[derived from r2SCAN and from the RPA on formation and cohesion (on r2SCAN's orbitals)] Pd5Au7 (space group C2/m): absolute deviation of the functional's formation energy E_f from the RPA value = 0.018 eV atom⁻¹